Calculated properties

When PbAg₃Cl₂F₆ in C2/m, monoclinic is calculated with r2SCAN meta-GGA, the E above hull is 23 meV atom⁻¹, the atomisation energy per atom is 3.04 eV/atom, the total density of states (TDOS) at E_F is 0.32 per eV per atom, the unrenormalized Sommerfeld coefficient γ_0 is 9.2 mJ/(mol K²), the ρ is 5.65 g/cm3 and the formation energy with SOC is -1.406 eV/atom. When IrCoCuO₆ in P1̄, triclinic is calculated with r²SCAN+U, the E above hull is 120 meV atom⁻¹, the total density of states (TDOS) at E_F is 0.45 per eV per atom, the unrenormalized Sommerfeld coefficient γ_0 is 9.54 mJ/(mol K²), the ρ is 7.53 g/cm3 and the formation energy with SOC is -0.777 eV/atom. When AgFe₂Sc₆ in Immm, orthorhombic is calculated with r2SCAN meta-GGA, the E above hull is 67 meV atom⁻¹, the atomisation energy per atom is 4.09 eV/atom, the total density of states (TDOS) at E_F is 1.05 per eV per atom, the unrenormalized Sommerfeld coefficient γ_0 is 22.23 mJ/(mol K²) and the ρ is 4.42 g/cm3. When Ga₂ScY₂ in C2/m, monoclinic is calculated with r2SCAN meta-GGA, the E above hull is 58 meV atom⁻¹, the atomisation energy per atom is 4.19 eV/atom, the total density of states (TDOS) at E_F is 0.60 per eV per atom, the unrenormalized Sommerfeld coefficient γ_0 is 7.05 mJ/(mol K²) and the ρ is 4.98 g/cm3. We ran r²SCAN+rVV10 on Bi₂ZrMg in P4/mmm, tetragonal and found that its E above hull is 132 meV atom⁻¹, its atomisation energy per atom is 3.49 eV/atom, its total density of states (TDOS) at E_F is 0.50 per eV per atom, its unrenormalized Sommerfeld coefficient γ_0 is 4.68 mJ/(mol K²), its ρ is 8.93 g/cm3 and its formation energy with SOC is -0.233 eV/atom. We ran r2SCAN meta-GGA on MgYB₁₄ in Imma, orthorhombic and found that its E above hull is 41 meV atom⁻¹, its atomisation energy per atom is 6.03 eV/atom, its total density of states (TDOS) at E_F is 0.11 per eV per atom, its unrenormalized Sommerfeld coefficient γ_0 is 4.2 mJ/(mol K²) and its ρ is 3.39 g/cm3. We ran r2SCAN meta-GGA on AuAg₄Pt in C2/m, monoclinic and found that its E above hull is 17 meV atom⁻¹, its atomisation energy per atom is 3.48 eV/atom, its total density of states (TDOS) at E_F is 0.26 per eV per atom, its unrenormalized Sommerfeld coefficient γ_0 is 3.60 mJ/(mol K²), its ρ is 13.5 g/cm3 and its formation energy with SOC is -0.038 eV/atom. When InCu₂Y₆ in Immm, orthorhombic is calculated with r2SCAN meta-GGA, the E above hull is 11 meV atom⁻¹, the atomisation energy per atom is 4.15 eV/atom, the total density of states (TDOS) at E_F is 0.75 per eV per atom, the unrenormalized Sommerfeld coefficient γ_0 is 16.02 mJ/(mol K²) and the ρ is 5.35 g/cm3. We ran r2SCAN meta-GGA on AlPdNi₆ in P4/mmm, tetragonal and found that its E above hull is 96 meV atom⁻¹, its atomisation energy per atom is 4.62 eV/atom, its total density of states (TDOS) at E_F is 0.94 per eV per atom, its unrenormalized Sommerfeld coefficient γ_0 is 17.60 mJ/(mol K²) and its ρ is 8.87 g/cm3. We ran r2SCAN meta-GGA on CrFe3Pd6 in P21/m and found that its E above hull is 54 meV atom⁻¹, its atomisation energy per atom is 4.31 eV/atom, its total density of states (TDOS) at E_F is 0.66 per eV per atom, its unrenormalized Sommerfeld coefficient γ_0 is 15.5 mJ/(mol K²) and its ρ is 9.98 g/cm3. We ran r2SCAN meta-GGA on InMg in R3̄m, rhombohedral and found that its E above hull is 20 meV atom⁻¹, its atomisation energy per atom is 2.17 eV/atom, its total density of states (TDOS) at E_F is 0.35 per eV per atom, its unrenormalized Sommerfeld coefficient γ_0 is 1.66 mJ/(mol K²) and its ρ is 4.96 g/cm3. When CaLuNi2Al4 in Amm2 is calculated with r2SCAN meta-GGA, the E above hull is 21 meV atom⁻¹, the atomisation energy per atom is 4.33 eV/atom, the total density of states (TDOS) at E_F is 0.46 per eV per atom, the unrenormalized Sommerfeld coefficient γ_0 is 8.56 mJ/(mol K²) and the ρ is 5.22 g/cm3. When Y₄SrSe₅ in R3̄m, rhombohedral is calculated with r²SCAN+rVV10, the E above hull is 7 meV atom⁻¹, the atomisation energy per atom is 5.39 eV/atom, the total density of states (TDOS) at E_F is 0.38 per eV per atom, the unrenormalized Sommerfeld coefficient γ_0 is 8.9 mJ/(mol K²) and the ρ is 5.63 g/cm3. When Bi₂Zr₆Hf in P6̄2m, hexagonal is calculated with r2SCAN meta-GGA, the E above hull is 60 meV atom⁻¹, the atomisation energy per atom is 5.24 eV/atom, the total density of states (TDOS) at E_F is 0.56 per eV per atom, the unrenormalized Sommerfeld coefficient γ_0 is 11.88 mJ/(mol K²), the ρ is 8.86 g/cm3 and the formation energy with SOC is -0.208 eV/atom. When Ta2Ni3Pd4 in C2/m is calculated with r2SCAN meta-GGA, the E above hull is 77 meV atom⁻¹, the atomisation energy per atom is 5.47 eV/atom, the total density of states (TDOS) at E_F is 0.55 per eV per atom, the unrenormalized Sommerfeld coefficient γ_0 is 11.70 mJ/(mol K²), the ρ is 12.86 g/cm3 and the formation energy with SOC is -0.327 eV/atom. We ran r2SCAN meta-GGA on Pd2AgBi in Fm-3m and found that its E above hull is 17 meV atom⁻¹, its atomisation energy per atom is 3.53 eV/atom, its total density of states (TDOS) at E_F is 0.34 per eV per atom, its unrenormalized Sommerfeld coefficient γ_0 is 3.20 mJ/(mol K²), its ρ is 12.1 g/cm3 and its formation energy with SOC is -0.133 eV/atom. When AuSrBaGe₃ in Fmmm, orthorhombic is calculated with r2SCAN meta-GGA, the E above hull is 3 meV atom⁻¹, the atomisation energy per atom is 3.87 eV/atom, the total density of states (TDOS) at E_F is 0.15 per eV per atom, the unrenormalized Sommerfeld coefficient γ_0 is 2.04 mJ/(mol K²), the ρ is 6.67 g/cm3 and the formation energy with SOC is -0.732 eV/atom. We ran r2SCAN meta-GGA on Ni₉MnSi₂ in P4/mmm, tetragonal and found that its E above hull is 17 meV atom⁻¹, its atomisation energy per atom is 4.88 eV/atom, its total density of states (TDOS) at E_F is 0.64 per eV per atom, its unrenormalized Sommerfeld coefficient γ_0 is 18.1 mJ/(mol K²) and its ρ is 8.29 g/cm3. When Cu₄MgCa₂Ge₃ in P4̄m2, tetragonal is calculated with r2SCAN meta-GGA, the E above hull is 52 meV atom⁻¹, the atomisation energy per atom is 3.66 eV/atom, the total density of states (TDOS) at E_F is 0.39 per eV per atom, the unrenormalized Sommerfeld coefficient γ_0 is 9.3 mJ/(mol K²) and the ρ is 5.42 g/cm3. We ran r2SCAN meta-GGA on Ga₃RuMg₂ in Cmcm, orthorhombic and found that its E above hull is 0.0 meV atom⁻¹, its atomisation energy per atom is 3.37 eV/atom, its total density of states (TDOS) at E_F is 0.47 per eV per atom, its unrenormalized Sommerfeld coefficient γ_0 is 6.66 mJ/(mol K²) and its ρ is 6.08 g/cm3. We ran r2SCAN meta-GGA on Sr8Pd2Ga in Cm and found that its E above hull is 102 meV atom⁻¹, its atomisation energy per atom is 2.56 eV/atom, its total density of states (TDOS) at E_F is 0.54 per eV per atom, its unrenormalized Sommerfeld coefficient γ_0 is 13.9 mJ/(mol K²) and its ρ is 3.73 g/cm3. We ran r2SCAN meta-GGA on Ag₇Te₂Se₂ in Cm, monoclinic and found that its E above hull is 38 meV atom⁻¹, its atomisation energy per atom is 2.77 eV/atom, its total density of states (TDOS) at E_F is 0.44 per eV per atom, its unrenormalized Sommerfeld coefficient γ_0 is 11.4 mJ/(mol K²), its ρ is 7.31 g/cm3 and its formation energy with SOC is -0.073 eV/atom. We ran r2SCAN meta-GGA on Ce5AsS4 in I4/mmm and found that its E above hull is 10 meV atom⁻¹, its atomisation energy per atom is 5.68 eV/atom, its total density of states (TDOS) at E_F is 0.68 per eV per atom, its unrenormalized Sommerfeld coefficient γ_0 is 16.1 mJ/(mol K²) and its ρ is 5.94 g/cm3. We ran r2SCAN meta-GGA on AlRu₄Mn₃ in Pmmm, orthorhombic and found that its E above hull is 21 meV atom⁻¹, its atomisation energy per atom is 5.09 eV/atom, its total density of states (TDOS) at E_F is 0.57 per eV per atom, its unrenormalized Sommerfeld coefficient γ_0 is 10.80 mJ/(mol K²) and its ρ is 9.28 g/cm3.